Computed values

SevenNet-0 (machine-learned potential) run on Fe4N (Pm-3m) finished: unit cell volume (5 atoms) = 50.17 Å³
MACE-MPA-0+D3(BJ) (machine-learned potential) run on Hg3In2GaTe3I3 (P31m) finished: unit cell volume = 421.1 Å³, number of formula units Z = 1